Calculated properties

r²SCAN+U+rVV10 gives Sr2MnO3Br (P4/nmm) an energy of formation of -2.66 eV per atom. r2SCAN meta-GGA predicts that Ag2NiTi2S6 (P-31m) has a bulk over shear modulus of 3.69, a longitudinal sound speed of 4.52 km/s, a transverse sound speed of 2.02 km/s, a mean sound speed of 2.28 km/s, a Debye temperature of 256 K and a minimum lattice thermal conductivity of 0.68 W/(m K). mBEEF predicts that Ca2La4Pd3Pt3 (I4/mmm) (remark: doubtful: it includes the strain energy of another functional's geometry) has an energy of formation of -0.96 eV per atom. r2SCAN meta-GGA gives the (0001) surface of BaSn3 (P6_3/mmc) (top layer BaSn3, then BaSn3) a tensile surface stress averaged over directions of 0.3 N/m. r²SCAN+rVV10 predicts that RbLi2Bi2SbTe3Se3 (C2/m) has a density of 5.50 g/cm³, an energy above competing phases of 50 meV/atom and a cohesive energy of 2.98 eV/atom. r²SCAN+rVV10 with HSE06 band edges gives a Se monovacancy in ordered Sr0.5Ca0.5Se (P4/nmm) (site 2c at 0.25 0.25 0.38, in the growth that favours it most) (remark: further charges may be stable) a formation energy with Fermi level at valence band top (charge +2) of -3.38 eV, a formation energy with Fermi level at valence band top (charge +1) of -1.94 eV and a formation energy with Fermi level at valence band top (charge 0) of 0.55 eV. HSE06 hybrid DFT gives Cs2NbI2Cl4 (I4/mmm) a calculated least direct gap of 1.37 eV. r2SCAN meta-GGA predicts that NbVSi4 (P2) has a density of 5.21 g/cm³, an energy above competing phases of 30 meV/atom, a cohesive energy of 5.43 eV/atom and a states at Fermi level of 0.44 per eV per atom.